Calculated properties

PdCaAsO₆ (space group #149) | r2SCAN meta-GGA | unit cell volume (Z = 1): 109.2 Å³ | volume per atom: 12.13 Å³
BaIrSn (space group P21/c) | r2SCAN meta-GGA | unit cell volume: 356.0 Å³ | number of atoms in the cell: 12
magnesium ruthenium nickel carbide MgRuNi₂C (space group #123) | AM05 | unit cell volume: 57.11 Å³ | number of formula units Z: 1
InGa2AlP4 (space group P-4m2) | DFT (PBEsol) | unit cell volume: 171.5 Å³ | number of formula units Z: 1 | volume per atom: 21.43 Å³
calcium copper cadmium phosphide Ca₂CuCd₂P₃ (space group #194) | r²SCAN+rVV10 | unit cell volume: 327.7 Å³ | number of atoms in the cell: 16 | volume per atom: 20.48 Å³
AuAlC2N4 (space group C2/m) | PET-OMat-S (machine-learned potential) | unit cell volume (Z = 2): 196.2 Å³
Pt₃Pd intermetallic (space group #139) | DFT (PBEsol) | unit cell volume: 119.0 Å³ | number of formula units Z: 2
WCu₅ intermetallic (space group #189) | r2SCAN meta-GGA | unit cell volume (Z = 1): 73.74 Å³
magnesium cadmium zinc oxide MgCdZn₆O₈ (space group #8) | SevenNet-l3i5 (machine-learned potential) | unit cell volume: 413.2 Å³ | number of formula units Z: 2 | volume per atom: 12.91 Å³
cadmium indium gallium sulfide Cd₂InGa₃S₈ (space group #5) | DFT (PBEsol) | unit cell volume: 650.5 Å³ | number of formula units Z: 2 | volume per atom: 23.23 Å³
Ga₄PAsSb₂ (space group #8) | DFT (PBEsol) | unit cell volume (16 atoms): 398.0 Å³ | volume per atom: 24.87 Å³
SiSn (space group #160) | DFT (PBE) | unit cell volume (hexagonal axes): 1191 Å³ | number of formula units Z: 21
VNi intermetallic (space group #221) | MEAM (force field) | unit cell volume: 25.90 Å³ | number of atoms in the cell: 2 | volume per atom: 12.95 Å³
Ni2AgSn (space group Fm-3m) | DFT (PBE) | unit cell volume (Z = 4): 236.6 Å³ | volume per atom: 14.79 Å³
LiScCo₂Sn₂ intermetallic (space group #164) | r2SCAN meta-GGA | unit cell volume: 104.4 Å³ | number of formula units Z: 1
scandium copper oxide ScCu₂O₄ (space group #88) | DFT (PBEsol) | unit cell volume: 274.3 Å³ | number of formula units Z: 4
strontium lanthanum copper silicide SrLaCuSi₃ (space group #65) | r2SCAN meta-GGA | unit cell volume: 525.1 Å³ | number of formula units Z: 4 | volume per atom: 21.88 Å³
Ru₂DySiC (space group #63) | r2SCAN meta-GGA | unit cell volume (20 atoms): 297.8 Å³
barium copper silver phosphide BaCu₅AgP₂ (space group #123) | r²SCAN+rVV10 | unit cell volume (Z = 1): 148.6 Å³
TiZn₂In intermetallic (space group #123) | r2SCAN meta-GGA | unit cell volume: 65.88 Å³ | number of atoms in the cell: 4
Ni7Cu3 (space group R-3m) | DFT (PBEsol) | unit cell volume (hexagonal axes, 30 atoms): 318.9 Å³ | volume per atom: 10.63 Å³
Sr₂Bi₃ intermetallic (space group #71) | r2SCAN meta-GGA | unit cell volume: 357.3 Å³ | number of atoms in the cell: 10
Ta₂Mo₃ intermetallic (space group #166) | HSE06 hybrid DFT | unit cell volume (hexagonal axes): 245.1 Å³ | number of formula units Z: 3
magnesium zirconium oxide MgZrO₃ (space group #167) | r²SCAN+D3(BJ) | unit cell volume (hexagonal axes, 30 atoms): 358.4 Å³